{"compound": "spinel CdIn2O4", "space_group": "Fd-3m", "method": "r²SCAN", "unit cell volume (56 atoms) [Å³]": 779.0}
{"compound": "Ba2ScS3", "space_group": "C2/m", "method": "r2SCAN+rVV10", "cell volume V [Å³]": 629.8, "number of atoms in the cell": 24}
{"compound": "TlAgLu₂", "space_group": "Fm3̄m", "method": "PET-MAD-S 1.6 (machine-learned potential)", "unit-cell volume (16 atoms) [Å³]": 376.6}
{"compound": "CuRhMg", "space_group": "Imma", "method": "r²SCAN", "unit cell volume (12 atoms) [Å³]": 178.2}
{"compound": "NbSc₂O₅", "space_group": "C2/m", "method": "r²SCAN", "volume of the conventional unit cell (32 atoms) [Å³]": 397.4, "volume per atom [Å³]": 12.42}
{"compound": "AlB2-type YB₂", "method": "GGA-PBEsol", "unit-cell volume (Z = 1) [Å³]": 35.48}
{"compound": "BiLu₂SbO₈", "space_group": "C2", "method": "GGA-PBEsol", "unit-cell volume [Å³]": 294.6, "number of formula units Z": 2}
{"compound": "PbO", "space_group": "R-3", "method": "HSE", "conventional cell volume (hexagonal axes, Z = 18) [Å³]": 922.0, "volume per atom [Å³]": 25.61}
{"compound": "RuRh2H8", "space_group": "P4/mmm", "method": "r²SCAN", "unit-cell volume (11 atoms) [Å³]": 72.93}
{"compound": "V₂NiSe₆", "space_group": "C2/m", "method": "r2SCAN+rVV10", "conventional cell volume [Å³]": 357.2, "number of atoms in the cell": 18}
{"compound": "La₂I₂Cl", "space_group": "R3̄m", "method": "r2SCAN+rVV10", "volume of the unit cell (hexagonal axes) [Å³]": 508.4, "number of formula units Z": 3}
{"compound": "Al₄In₄Cu₈AsTe₁₅", "space_group": "P1", "method": "HSEsol", "volume of the conventional unit cell (Z = 1) [Å³]": 884.5}